First-principles data

formula	symmetry	system	method	result
Co8H	Fm-3m	double counting: fixed, kelvin: 600	PBEsol+DMFT at 600 K with a fixed double counting	magnetic ions' share of the states at the poorer edge of the gap by DMFT, taken as 0 if there is no gap or a wide band sets it 0.0 %
Co5N	I4/m	double counting: fixed, kelvin: 600	PBEsol+DMFT at 600 K with a fixed double counting	magnetic ions' share of the states at the poorer edge of the gap by DMFT, taken as 0 if there is no gap or a wide band sets it 0.0 %; mean lasting moment of the Co atoms by DMFT 0.7 μB
Co5Ga3	Immm	double counting: fixed, kelvin: 600	PBEsol+DMFT at 600 K with a fixed double counting	magnetic ions' share of the states at the poorer edge of the gap by DMFT, taken as 0 if there is no gap or a wide band sets it 0.0 %
Li4CoTiO6	C2/m	u: 7.4, double counting: following, kelvin: 600	PBEsol+DMFT at 600 K with U = 7.4 eV	magnetic ions' share of the states at the poorer edge of the gap by DMFT, taken as 0 if there is no gap or a wide band sets it 0.0 %